Calculated properties

Formula	Space group	Theory	Result
SrTa₂V₂O₁₁	Cm, no. 8	a switching path (energies and Berry phases in r2SCAN)	ideal polarisation reversal field 18.8 MV/cm
BaGe3	P63/mmc	r2SCAN	flat-surface absorptance averaged over the solar spectrum 47 %; localized surface plasmon resonance quality factor −ε1/ε2 at 555 nm 0.00; 555 nm reflectivity 53 %; ΔR between polarizations at 555 nm 32 points; intermediate principal plasma energy normalized to the largest 0.28